Computed values

Within r2SCAN, the Ce-Cu-Sn compound Ce3Cu4Sn4 in Immm, No. 71 is found to have a maximum spin moment within an atomic sphere of 0.97 μ_B.
Within LDA, As1 Be1 P1 Sn1 in I2_12_12_1, No. 24 is found to have a hole effective mass (harmonic mean over directions) of 0.178 m_0.
Within r2SCAN, holmium ruthenium silicide (HoRuSi) in Pnma, No. 62 is found to have a modulus of rigidity of 57.6 GPa, a Young's modulus of 153 GPa, a Poisson's ratio ν of 0.32, a density ρ of 9.28 g cm⁻³, a bulk modulus of 143 GPa and a universal anisotropy factor AU of 0.65.
Within r2SCAN, the Sr-Ca-Ag compound SrCa2Ag2 in P4/mbm, No. 127 (remark: metallic, and in good metals electrons carry most of the heat) is found to have a Pugh's ratio B/G of 2.77, a vl of 3.27 km s⁻¹, a vt of 1.61 km s⁻¹, a vm of 1.81 km s⁻¹, a θ_Debye of 173 K and a minimum lattice thermal conductivity κ_min of 0.37 W/mK.
barium titanium niobium oxide (Ba7Ti2Nb4O21) in R-3m, No. 166 was studied in r2SCAN, where its magnetic moment per atom equals 0.00 μB per atom.
Ga16 Po1 Se16 Sr7 Te16 in P1, No. 1 was studied in HSEsol, where its E_f equals -0.94 eV/atom.
The (11-20) surface plane of barium strontium antimonide (Ba2SrSb2) in P-3m1, No. 164 (film thickness 8.6 Å) was studied in r2SCAN, where its CBM depth below vacuum equals 2.40 eV.
Within r2SCAN, Fe3Pd12Pt in P4/mmm is found to have an average Bader charge of Fe of 0.85 e, an average Bader charge of Pd of -0.19 e and an average Bader charge of Pt of -0.27 e.
Within rSCAN, a sheet of BiOI (+1.5% biaxial strain in its plane) is found to have a VBM depth below vacuum of 6.75 eV.
SrZrSe3 in Pnma (at 600 K) was studied in r2SCAN+rVV10, where its a-axis phonon thermal conductivity κph equals 0.70 W/mK, its phonon thermal conductivity along b equals 1.6 W/mK and its lattice part of the thermal conductivity along c equals 0.61 W/mK.
Within r2SCAN+rVV10, zinc indium sulfide (ZnIn2S4) in R3m, No. 160 is found to have a band-gap shift per unit pressure of 73.8 meV/GPa, a calculated bandgap volume deformation potential αV of -3.67 eV, a calculated derivative of the smallest direct gap with respect to ln V of -3.67 eV and a bulk modulus of 49.6 GPa.
Within r2SCAN+rVV10 with HSE06 band edges, tetragonal La2O2Te (101)/tetragonal BaTe2 (112) is found to have a valence band offset of La2O2Te with respect to BaTe2 of -0.65 eV and a conduction band offset of La2O2Te with respect to BaTe2 of 0.89 eV.
barium strontium zinc silicide (BaSrZn2Si2) in P-3m1, No. 164 was studied in r2SCAN, where its main component Vzz of the EFG tensor at Si equals -0.87 ×10²¹ V/m² and its quadrupole asymmetry parameter for silicon equals 0.00.
the hexagonal LaZn5 (0001)/hexagonal Pd2Si (11-21) interface was studied in r2SCAN+rVV10, where its ideal work of separation equals 2.87 J/m2, its shortest nearest-neighbor distance across the interface equals 2.39 Å and its contact potential difference Φ(LaZn5) − Φ(Pd2Si) equals -0.61 eV.
Hf2 N2 Se1 in Immm, No. 71 was studied in HSE06, where its calculated band gap equals 2.90 eV.
NiSn(BO3)2 in R-3 was studied in r2SCAN+U, where its average Bader charge of Ni equals 1.42 e, its average Bader charge of Sn equals 2.65 e, its average Bader charge of B equals 2.42 e and its average Bader charge of O equals -1.49 e.
Within SCAN+rVV10, Cd4 S1 Te4 Zn1 in R3m, No. 160 is found to have a hole effective mass (harmonic mean over directions) of 0.203 m_0.
Within rSCAN, silver chloride (AgCl3) in R-3m, No. 166 is found to have an E_f of -0.32 eV/atom.
Within r2SCAN+rVV10 shifted to the HSE06 gap, C12H12Br2N8 in C2/c, No. 15 is found to have a n (λ = 589 nm, E at 34° to a) of 1.61, a refractive index along the b axis at 589 nm of 1.91 and a principal refractive index at 589 nm (axis inclined 45° to c) of 1.95.
Within r2SCAN, Eu2 In1 O7 Sb1 in Imma, No. 74 is found to have a volume per atom of 13.3 Å3/atom.
the La-Ni-Ir compound La3Ni2Ir7 in R-3m, No. 166 was studied in r2SCAN, where its color coordinate L* equals 84, its CIE a* equals 1, its b* equals 6 and its C* equals 6.
lanthanum molybdenum oxide (La3Mo2O10) in P1, No. 1 was studied in r2SCAN+U, where its magnetic moment per atom equals 0.07 μB per atom.
Within r2SCAN, Cd2 Mg2 S1 Te5 Zn2 in C2, No. 5 is found to have a total (electronic + ionic) dielectric constant of 9.6.
the Sr-Pd-Au-Sn compound SrPdAuSn2 in P4/nmm, No. 129 was studied in r2SCAN, where its unscreened free-carrier plasma energy ħω_p equals 5.27 eV, its smallest principal value of unscreened ħω_p equals 4.24 eV, its position of the lowest plasmon resonance equals 11.32 eV, its plasmonic quality factor −ε1/ε2 at 633 nm equals 0.75, its solar absorptance of an opaque sample equals 33 % and its visible transmittance T_vis at a film thickness of 10 nm equals 35 %.